Computed values

Within DFT (r2SCAN), In2ZnCa3 (space group Cmmm) is found to have an energy width ΔE of the hyperbolic window of 0.00 eV and an avg. Im ε_inter for λ from 800 to 2500 nm of 12.
a Sc2MgB6(10-10) slab (space group P6/mmm) (18.6 Å thick layer) was studied in DFT (r2SCAN), where its surface energy γ equals 2.94 J m⁻².
Within r²SCAN+rVV10 shifted to the HSE06 gap, C36H16F10O2 (space group P-1) is found to have a refractive index at 589 nm in a direction 45° from the a axis of 1.58, a real part of the refractive index at 589 nm with the electric field 38° off the b axis of 1.93 and a n (λ = 589 nm, E along another direction 45° from a) of 3.44.
KCsAs2P (space group Fmmm) was studied in r²SCAN+rVV10, where its electric field gradient (EFG) Vzz at phosphorus nuclei equals -7.24 ×10²¹ V/m² and its phosphorus electric field gradient (EFG) asymmetry parameter equals 0.90.